formula, symmetry, theory, width of the photon-energy range with hyperbolic dispersion [eV], average imaginary part of the interband relative permittivity (800–2500 nm)
YMg3Rh, P21/m, r2SCAN meta-GGA, 0.00, 48
Y4Ru3In, P4/mmm, r2SCAN meta-GGA, 0.00, 31
trigonal LaPt2ScZn2, "P-3m1, #164", r2SCAN meta-GGA, 0.00, 37
tetragonal HfIr2LaZr, "I-4m2, #119", r2SCAN meta-GGA, 0.00, 26